First-principles data

r2SCAN + spin-orbit coupling predicts that conduction electrons in Bi4Se5S in C2/m (remark: The undoped crystal's own electrons and holes change the coefficient by 10 μV/K or more up to 10¹⁹ per cm³ at 300 K, up to 10²⁰ at 600 K and up to 10²⁰ at 900 K, and the second set's often at heavier doping and lower temperature too. Those values hang on the overlap, and on giving electrons and holes the same relaxation time. r2SCAN can close a real gap. HSE06 gives these bands a gap of 0.07 eV) has an absolute Seebeck coefficient S(T = 300 K) at doping level N = 1e+18 cm⁻³ of -27 μV/K, an absolute Seebeck coefficient S(T = 300 K) at doping level N = 1e+19 cm⁻³ of -43 μV/K, an absolute Seebeck coefficient S(T = 300 K) at doping level N = 1e+20 cm⁻³ of -78 μV/K and an absolute Seebeck coefficient S(T = 300 K) at doping level N = 1e+21 cm⁻³ of -19 μV/K. r2SCAN+rVV10 gives Cs2Hg3I8 in Cm an E_above_hull of 0.0 meV atom⁻¹, a cohesive energy of 1.99 eV atom⁻¹, a mass per unit volume of 5.39 g/cm^3 and a DFT+SOC formation energy of -0.797 eV atom⁻¹. Measurements on Cs2Hg3I8 (Cm) find a density of 5.14 g/cm³ (single crystal). r2SCAN+U gives a (10-11)-oriented SrCoRuO6 surface in P312 (terminated by a half-occupied layer of O, with Co beneath) a work function φ of 5.34 eV. r2SCAN gives Ba4LaMg5 in P4/mmm an electronic density of states at the Fermi level N(E_F) of 0.78 per eV per atom.